1. tetragonal Zr4TiZn5 (No. 123): PET-OMAD-S (machine-learned potential) cell volume 172.3 Å³, number of formula units Z 1
2. La4Se3S3 (Pmc21): PET-OMat-S (machine-learned potential) cell volume 537.0 Å³, number of atoms in the cell 20